First-principles data

Q: What does AM05 give for orthorhombic Ba1 O4 S1 (Pnma)?
A: The theoretical band gap is 6.2 eV.

Task: estimate the hybrid DFT (HSE06) result for tetragonal Ir1 O4 Ta1 (P-421m).
Answer: theoretical band gap 2.7 eV

Task: estimate the hybrid DFT (HSE06) result for tetragonal Ag4 La1 Mg2 Sr5 (I4/mmm).
Answer: theoretical band gap 0.0 eV

Q: What does hybrid DFT (HSE06) give for Ag2SnSiS4 (Pmn21)?
A: The theoretical band gap is 2.4 eV.

Task: estimate the hybrid DFT (HSE06) result for tetragonal Ca2 H7 Rb3 (I4/mmm).
Answer: theoretical band gap 4.4 eV

Task: estimate the hybrid DFT (HSE06) result for rhombohedral Cs1 Gd1 Te2 (R-3m).
Answer: theoretical band gap 1.9 eV

Q: What does DFT (r2SCAN) give for monoclinic Co2 Ge4 Ti1 Zr2 (Cm)?
A: The theoretical band gap is 0.0 eV.

Q: What does hybrid DFT (HSE06) give for triclinic Cr1 Mn2 O24 P6 V3 (P1)?
A: The theoretical band gap is 1.8 eV.

Q: What does hybrid DFT (HSE06) give for TlGaZrCl6 (P-31c)?
A: The theoretical band gap is 3.4 eV.

Task: estimate the hybrid DFT (HSE06) result for triclinic C20H22N4O6S2 (P-1).
Answer: theoretical band gap 3.1 eV

Q: What does DFT (r2SCAN) give for cubic Ag1 Mg1 Pd1 Zn1 (F-43m)?
A: The theoretical band gap is 0.0 eV.

Task: estimate the HSE06+D3 result for CdI2-type TiCl2 (remark: it relaxed far from the starting structure).
Answer: theoretical band gap 2.4 eV